r²SCAN predicts that Sr2Ag4Zn3 (Fmmm) has a CIE L* of 88, an a* (CIELAB colour) of 2, a CIE b* of 5 and a CIELAB chroma of 5. r²SCAN predicts that CoMoTa2 (Fm-3m) has a CIE L* of 81, an a* (CIELAB colour) of -1, a CIE b* of 0.00 and a CIELAB chroma of 1. r²SCAN gives PdRhRuNb (Pmmm) a CIE L* of 85, an a* (CIELAB colour) of 0.00, a CIE b* of 1 and a CIELAB chroma of 1. r²SCAN predicts that In2Mg (P2/m) has a CIE L* of 95, an a* (CIELAB colour) of 0.00, a CIE b* of 0.00 and a CIELAB chroma of 0.00. r²SCAN predicts that AgPd4Sr2Ge3 (P-4m2) has a CIE L* of 81, an a* (CIELAB colour) of 0.00, a CIE b* of 18 and a CIELAB chroma of 18. r²SCAN gives Ni6CaSi4 (P-6m2) a CIE L* of 77, an a* (CIELAB colour) of -3, a CIE b* of 7 and a CIELAB chroma of 7. r²SCAN gives In2Au7SrSi2 (C2/m) a CIE L* of 84, an a* (CIELAB colour) of -1, a CIE b* of 3 and a CIELAB chroma of 3. r²SCAN gives FeNi6Rh (P-6m2) a CIE L* of 87, an a* (CIELAB colour) of -1, a CIE b* of 2 and a CIELAB chroma of 3. r2SCAN+rVV10 gives ZrLa3Sb5 (P6_3/mcm) a CIE L* of 75, an a* (CIELAB colour) of 1, a CIE b* of 1 and a CIELAB chroma of 1. r²SCAN predicts that PtY8Se4S3 (R-3m) has a CIE L* of 64, an a* (CIELAB colour) of 2, a CIE b* of 9 and a CIELAB chroma of 9. r²SCAN gives Ba2Au4GaSi3 (P-4m2) a CIE L* of 78, an a* (CIELAB colour) of -3, a CIE b* of 6 and a CIELAB chroma of 6. r²SCAN gives RhGaGe2 (Cmcm) a CIE L* of 79, an a* (CIELAB colour) of -1, a CIE b* of 0.00 and a CIELAB chroma of 1.